Calculated properties

CdZnSn2Sb4 (I-4); HSE06+D3; unit cell volume (16 atoms): 505.4 Å³
NaSbS3 (Cmc21); HSE06+D3(BJ); unit cell volume (Z = 4): 452.2 Å³
Ag-In compound AgIn2 (No. 139); PBE; unit cell volume: 139.0 Å³; number of formula units Z: 2
Sr-Ca-Mg compound SrCaMg (No. 129); r²SCAN; unit cell volume: 248.6 Å³; number of formula units Z: 2; volume per atom: 41.43 Å³
AgAuN4Te2 (P-1); r2SCAN+D3(BJ)-ATM+SOC; unit cell volume: 213.6 Å³; number of atoms in the cell: 8; volume per atom: 26.71 Å³
LiO3Sb (No. 148); r²SCAN; unit cell volume (hexagonal axes): 339.3 Å³; number of atoms in the cell: 30
Fe5Zn (Cmmm); PBEsol; unit cell volume (12 atoms): 135.3 Å³
Mo4SiC2P (P-6m2); PET-OMat-S (machine-learned potential); unit cell volume: 101.8 Å³; number of formula units Z: 1
Ag (Fm-3m); rMS-RPBEl; unit cell volume: 69.10 Å³; number of atoms in the cell: 4
La-Ir-Pt compound La5Ir2Pt2 (No. 64); r²SCAN; unit cell volume: 935.3 Å³; number of formula units Z: 4
YMn2B6 (yttrium manganese boride) (No. 71); r²SCAN; unit cell volume (18 atoms): 164.2 Å³; volume per atom: 9.120 Å³
Ca6In2O (calcium indium oxide) (No. 225); r²SCAN; unit cell volume: 986.6 Å³; number of atoms in the cell: 36